Calculated properties

According to CHGNet 0.3.0 (machine-learned potential), NpBr$_4$ (space group I4$_1$/amd) has a volume of the conventional unit cell (20 atoms) of 669.2 Å³. At the DFT-PBEsol level, Ag2PbGeS4 (space group Ama2) shows a unit cell volume of 695.5 Å³ and a number of formula units Z of 4. According to PET-OMAD-S (machine-learned potential), LaCuAuSn2 (space group I-4m2) has a unit-cell volume of 226.2 Å³ and a number of atoms in the cell of 10. At the DFT-r2SCAN level, NdCo4B (space group P6/mmm) shows a volume of the conventional unit cell (Z = 2) of 153.1 Å³. At the DFT-PBEsol level, La$_8$As$_2$Sb$_2$SeS$_3$ (space group C2/m) shows a conventional cell volume of 898.3 Å³ and a number of atoms in the cell of 32. At the DFT-r2SCAN level, BaPt2P2 (space group P4/nmm) shows a unit cell volume (10 atoms) of 206.7 Å³. At the SevenNet-l3i5 (machine-learned potential) level, Ag$_4$Al$_7$ (space group C2/m) shows a cell volume (22 atoms) of 372.4 Å³. At the DFT-r2SCAN level, Sr24HoIr7O48 (space group P-1) shows a unit-cell volume (Z = 1) of 1145 Å³. According to DFT (LDA), KBiTi$_2$O$_6$ (space group P4mm) has a volume of the conventional unit cell (10 atoms) of 118.8 Å³. According to DFT-r2SCAN, BaIn$_2$Pb$_2$ (space group I4/mmm) has a unit cell volume (10 atoms) of 339.0 Å³ and a volume per atom of 33.90 Å³. According to DFT-PBE, tetragonal Sr2RuSnO6 (space group P4/mbm, No. 127) has a volume of the conventional unit cell (20 atoms) of 261.5 Å³ and a volume per atom of 13.08 Å³. According to MACE-MPA-0 (machine-learned potential), NaLuO$_2$ (space group I4$_1$/amd) has a cell volume V of 208.1 Å³ and a number of atoms in the cell of 16. At the DFT-r2SCAN level, ZrNb$_3$C$_4$ (space group Cmmm) shows a cell volume of 186.4 Å³ and a number of atoms in the cell of 16. According to PET-OMat-S (machine-learned potential), Rb$_2$SnAs$_2$ (space group Ibam) has a cell volume V (20 atoms) of 768.1 Å³. According to DFT-PBE, RuCoAgAl (space group F$\bar{4}$3m) has a unit cell volume (16 atoms) of 225.8 Å³. At the r2SCAN+D3(BJ) level, C$_3$H$_9$ClSn (space group P2$_1$/m) shows a unit cell volume of 323.9 Å³ and a number of formula units Z of 2.